Simulation summary

When an AgCu7(1 0 0) slab in I4/mmm (3.7 Å thick film) is calculated with PBEsol, the theoretical bandgap is 0.00 eV.
We ran r2SCAN on Fe4Co in I4/mmm and found that its theoretical bandgap is 0.00 eV.